Computed values

When C13H22SSi2 (P-1) is calculated with r2SCAN+rVV10, the electron effective mass at 13° from the normal to the ab plane is 2.0 m_e, the m_e* at 9° from b is 5.2 m_e and the electron effective mass at 22° from the normal to the bc plane is 15 m_e.

We ran r2SCAN+rVV10 on CdGa2SnAs4 (I-42m) and found that its m_e* (∥ ab) is 0.029 m_e and its electron m* (∥ c) is 0.040 m_e.

When LiRhSnO4 (Imma) is calculated with r2SCAN, the electron m* (∥ c) is 0.63 m_e, the electron effective mass along the b axis is 0.81 m_e and the m_e* along a is 0.91 m_e.

When SrCa2Br6 (C2/m) is calculated with r2SCAN+rVV10, the electron effective mass along the b axis is 0.64 m_e, the electron effective mass at 16° from the normal to the ab plane is 0.81 m_e and the electron effective mass along a direction 16° from [100] is 1.1 m_e.

When Rb2MgNiH6 (P-3m1) is calculated with r2SCAN, the m_e* (∥ ab) is 2.3 m_e and the electron m* (∥ c) is 2.7 m_e.

When KBaCrO4 (Pnma) is calculated with r2SCAN+U, the electron effective mass along the b axis is 2.9 m_e, the m_e* along a is 6.2 m_e and the electron m* (∥ c) is 13 m_e.

We ran r2SCAN on KGa3 (I-4m2) and found that its m_e* (∥ ab) is 0.63 m_e and its electron m* (∥ c) is 1.8 m_e.

When Hf2CoRhAs2 (Pm) is calculated with r2SCAN, the m_e* along a is 1.3 m_e, the electron effective mass along the b axis is 2.1 m_e and the m_e* (⊥ ab) is 9.4 m_e.

When Cs2Ag2US4 (C2/m) is calculated with r2SCAN+rVV10, the electron effective mass along a direction 2° from [100] is 2.5 m_e, the electron effective mass along the b axis is 2.9 m_e and the electron effective mass at 2° from the normal to the ab plane is 8.5 m_e.

When TiOS (P21/m) is calculated with r2SCAN+rVV10, the electron effective mass along a direction 3° from [100] is 1.4 m_e, the electron effective mass along the b axis is 1.7 m_e and the electron effective mass at 3° from the normal to the ab plane is 13 m_e.

When C9H11Cl2NO2 (C2/m) is calculated with r2SCAN+rVV10, the electron effective mass at 17° from the normal to the bc plane is 4.2 m_e, the electron effective mass along the b axis is 7.9 m_e and the electron effective mass along a direction 17° from [001] is 12 m_e.

When KLaCdO3 (P21/m) is calculated with r2SCAN, the electron effective mass along the b axis is 0.44 m_e, the electron effective mass at 7° from the normal to the bc plane is 0.50 m_e and the electron effective mass along a direction 7° from [001] is 0.62 m_e.

We ran r2SCAN on KLaCr2O8 (P21/c) and found that its electron m* (∥ c) is 6.0 m_e and its electron effective mass along the b axis is 10 m_e.

When Li2TlPuCl8 (Cmmm) is calculated with r2SCAN+rVV10, the m_e* along a is 0.41 m_e, the electron m* (∥ c) is 0.50 m_e and the electron effective mass along the b axis is 2.1 m_e.

We ran r2SCAN+U on Cu3Mn(SeO3)4 (P-1) and found that its electron m* (∥ c) is 1.5 m_e, its electron m* at 17° relative to [110] is 7.5 m_e and its electron m* at 10° relative to [1−10] is 18 m_e.

When CsW3Br3Cl4 (P-31c) is calculated with r2SCAN+U+rVV10, the m_e* (∥ ab) is 4.1 m_e and the electron m* (∥ c) is 18 m_e.

When LaTeCl (Pnma) is calculated with r2SCAN+rVV10, the electron effective mass along the b axis is 0.44 m_e, the m_e* along a is 0.52 m_e and the electron m* (∥ c) is 0.74 m_e.

We ran r2SCAN on K3ClF6 (P21/c) and found that its electron effective mass along the b axis is 24 m_e.

When Ag6ZnF8 (R-3) is calculated with r2SCAN, the m_e* (∥ ab) is 0.48 m_e and the electron m* (∥ c) is 0.53 m_e.

We ran r2SCAN on CsBeH3 (C2/m) and found that its electron effective mass along the b axis is 0.45 m_e, its electron m* at 26° relative to [101] is 0.61 m_e and its electron m* at 11° relative to [10−1] is 5.7 m_e.

When BaAg2ZnF8 (P-1) is calculated with r2SCAN, the m_e* at 20° from the (010) plane normal is 9.1 m_e and the electron m* at 16° relative to [11−1] is 18 m_e.

When orthorhombic bismuth vanadate is calculated with r2SCAN, the m_e* along a is 0.87 m_e, the electron m* (∥ c) is 1.8 m_e and the electron effective mass along the b axis is 42 m_e.

When AgBr4Cl (P-1) is calculated with r2SCAN+rVV10, the electron m* (∥ c) is 0.19 m_e, the electron effective mass at 12° from the normal to the bc plane is 10 m_e and the m_e* at 18° from b is 40 m_e.

When CuFe3(PO4)4 (Pm) is calculated with r2SCAN+U, the electron effective mass along the b axis is 0.46 m_e.

We ran r2SCAN on FrSmO2 (R-3m) and found that its m_e* (∥ ab) is 0.37 m_e and its electron m* (∥ c) is 0.72 m_e.

We ran r2SCAN on strontium zirconate (R-3) and found that its m_e* (∥ ab) is 2.0 m_e and its electron m* (∥ c) is 2.0 m_e.

When K4IrO5 (I4) is calculated with r2SCAN, the m_e* (∥ ab) is 15 m_e and the electron m* (∥ c) is 0.68 m_e.

When Hf(Se2O5)(SeO4) (Cc) is calculated with r2SCAN, the electron effective mass along a direction 3° from [100] is 4.0 m_e, the electron effective mass along the b axis is 4.0 m_e and the electron effective mass at 3° from the normal to the ab plane is 11 m_e.

We ran r2SCAN+rVV10 on C10H11NO2 (P-1) and found that its electron effective mass at 6° from the normal to the bc plane is 2.0 m_e and its electron effective mass along the b axis is 13 m_e.

When KTaSiO5 (C2/c) is calculated with r2SCAN, the electron effective mass along a direction 3° from [001] is 0.53 m_e, the electron effective mass at 3° from the normal to the bc plane is 5.6 m_e and the electron effective mass along the b axis is 9.1 m_e.

We ran r2SCAN+rVV10 on Cu2C4N2H3SCl (P-1) and found that its electron m* at 3° relative to [1−1−1] is 2.0 m_e, its electron effective mass at 35° from the normal to the bc plane is 4.5 m_e and its electron m* at 20° relative to [110] is 9.2 m_e.

When C16H17NO (P21) is calculated with r2SCAN+rVV10, the electron effective mass at 10° from the normal to the ab plane is 4.4 m_e, the electron effective mass along a direction 10° from [100] is 7.5 m_e and the electron effective mass along the b axis is 8.1 m_e.